At the HSE level, CuGa2AsSe2 in I-4m2 shows a lattice thermal conductivity along a at 300 K by the Boltzmann equation in HSE06 of 9.75 W/(m K), a lattice thermal conductivity along b at 300 K by the Boltzmann equation in HSE06 of 9.75 W/(m K), a lattice thermal conductivity along c at 300 K by the Boltzmann equation in HSE06 of 6.22 W/(m K), a free path beyond which half of the heat is carried at 300 K by the Boltzmann equation in HSE06 of 119.3 nm, a mean lattice thermal conductivity with one isotope of each element at 300 K by the Boltzmann equation in HSE06 of 8.68 W/(m K) and a share of the heat-carrying phonons' scattering that is by four-phonon collisions at 300 K by the Boltzmann equation in HSE06 of 13.0 %. At the PET-OMat-S (machine-learned potential) level, Zr4N in No. 65 shows a lowest optical phonon at the zone centre (negative if imaginary) of -73.54 cm⁻¹.